Computed values

1. Ni3Ca2O8 (space group C2/m, no. 12), at 600 kelvin: r2SCAN+U median mean free path of heat-carrying phonons 28 nm, median group velocity of heat-carrying phonons 3.8 km s⁻¹, thermal-conductivity-weighted median phonon lifetime 6.0 ps
2. BSF (space group P21/m), at 600 K: r2SCAN+rVV10 median mean free path of heat-carrying phonons 4.0 nm, median group velocity of heat-carrying phonons 3.6 km s⁻¹, thermal-conductivity-weighted median phonon lifetime 1.0 ps
3. spinel manganese dioxide, at 600 kelvin: r2SCAN+U median mean free path of heat-carrying phonons 40 nm, median group velocity of heat-carrying phonons 3.6 km s⁻¹, thermal-conductivity-weighted median phonon lifetime 10 ps
4. In6S7 (space group P21/m), at 300 K: DFT (r2SCAN) median mean free path of heat-carrying phonons 2.8 nm, median group velocity of heat-carrying phonons 1.3 km s⁻¹, thermal-conductivity-weighted median phonon lifetime 2.3 ps
5. rutile manganese difluoride, at 300 kelvin: r2SCAN+U median mean free path of heat-carrying phonons 11 nm, median group velocity of heat-carrying phonons 2.7 km s⁻¹, thermal-conductivity-weighted median phonon lifetime 3.8 ps
6. Ba3NbF10 (space group Cmcm), at 300 K: DFT (r2SCAN) median mean free path of heat-carrying phonons 8.9 nm, median group velocity of heat-carrying phonons 2.1 km s⁻¹, thermal-conductivity-weighted median phonon lifetime 4.1 ps
7. SnAlSbO6 (space group P-31c, no. 163), at 600 kelvin: DFT (r2SCAN) median mean free path of heat-carrying phonons 36 nm, median group velocity of heat-carrying phonons 3.8 km s⁻¹, thermal-conductivity-weighted median phonon lifetime 7.9 ps
8. Ca2Ge3O8 (space group C2/m, no. 12), at 600 kelvin: DFT (r2SCAN) median mean free path of heat-carrying phonons 19 nm, median group velocity of heat-carrying phonons 4.0 km s⁻¹, thermal-conductivity-weighted median phonon lifetime 3.6 ps
9. NaErSe2 (space group R-3m), at 600 K: DFT (r2SCAN) median mean free path of heat-carrying phonons 7.9 nm, median group velocity of heat-carrying phonons 1.7 km s⁻¹, thermal-conductivity-weighted median phonon lifetime 4.8 ps
10. SrB4S7 (space group Pmn21), at 300 K: DFT (r2SCAN) median mean free path of heat-carrying phonons 13 nm, median group velocity of heat-carrying phonons 2.9 km s⁻¹, thermal-conductivity-weighted median phonon lifetime 6.2 ps
11. PtGd2BaO5 (space group P4/mbm, no. 127), at 600 kelvin: DFT (r2SCAN) median mean free path of heat-carrying phonons 3.3 nm, median group velocity of heat-carrying phonons 2.4 km s⁻¹, thermal-conductivity-weighted median phonon lifetime 1.8 ps
12. Mg2SnSiP4 (space group I-4), at 600 K: DFT (r2SCAN) median mean free path of heat-carrying phonons 96 nm, median group velocity of heat-carrying phonons 3.1 km s⁻¹, thermal-conductivity-weighted median phonon lifetime 28 ps
13. Ba2OS (space group Pmn2_1, no. 31), at 300 kelvin: r2SCAN+rVV10 median mean free path of heat-carrying phonons 12 nm, median group velocity of heat-carrying phonons 1.8 km s⁻¹, thermal-conductivity-weighted median phonon lifetime 7.4 ps
14. double perovskite MoMgBa2O6, at 600 kelvin: DFT (r2SCAN) median mean free path of heat-carrying phonons 20 nm, median group velocity of heat-carrying phonons 3.1 km s⁻¹, thermal-conductivity-weighted median phonon lifetime 4.9 ps
15. magnesium selenate (space group Pnma, no. 62), at 300 kelvin: DFT (r2SCAN) median mean free path of heat-carrying phonons 14 nm, median group velocity of heat-carrying phonons 3.0 km s⁻¹, thermal-conductivity-weighted median phonon lifetime 4.5 ps
16. Ti2MnO5 (space group C2/c, no. 15), at 300 kelvin: r2SCAN+U median mean free path of heat-carrying phonons 28 nm, median group velocity of heat-carrying phonons 3.7 km s⁻¹, thermal-conductivity-weighted median phonon lifetime 5.8 ps